Computed values

Cs<sub>2</sub>Th(PO<sub>4</sub>)<sub>2</sub> (I4<sub>1</sub>/amd) by r²SCAN+SOC => valence-band spin splitting 0.00 meV, α (VB spin splitting) 0.00 eV Å, energy separation of the spin-split conduction bands 0.00 meV, conduction-band spin-splitting constant α 0.00 eV Å
Li<sub>2</sub>B<sub>12</sub>H<sub>12</sub> (P2<sub>1</sub>/c) by r²SCAN+SOC => valence-band spin splitting 0.00 meV, α (VB spin splitting) 0.00 eV Å, energy separation of the spin-split conduction bands 0.00 meV, conduction-band spin-splitting constant α 0.00 eV Å
KCuP<sub>2</sub>O<sub>6</sub> (C2/c) by r²SCAN+SOC => valence-band spin splitting 0.00 meV, α (VB spin splitting) 0.00 eV Å, energy separation of the spin-split conduction bands 0.00 meV, conduction-band spin-splitting constant α 0.00 eV Å
aluminium trichloride (AlCl3) (R-3) by r²SCAN+SOC => valence-band spin splitting 0.00 meV, α (VB spin splitting) 0.00 eV Å, energy separation of the spin-split conduction bands 0.00 meV, conduction-band spin-splitting constant α 0.00 eV Å
PbVO<sub>2</sub>(SeO<sub>3</sub>)F (Pbca) by r²SCAN+SOC => valence-band spin splitting 0.00 meV, α (VB spin splitting) 0.00 eV Å, energy separation of the spin-split conduction bands 0.00 meV, conduction-band spin-splitting constant α 0.00 eV Å
CoAuS<sub>2</sub> (R-3m) by r²SCAN+SOC => valence-band spin splitting 0.00 meV, α (VB spin splitting) 0.00 eV Å, energy separation of the spin-split conduction bands 0.00 meV, conduction-band spin-splitting constant α 0.00 eV Å
MgSO3 (Pnma) by r²SCAN+SOC => valence-band spin splitting 0.00 meV, α (VB spin splitting) 0.00 eV Å, energy separation of the spin-split conduction bands 0.00 meV, conduction-band spin-splitting constant α 0.00 eV Å
GeTeSe (P1) by r²SCAN+SOC => valence-band spin splitting 190 meV, energy separation of the spin-split conduction bands 88 meV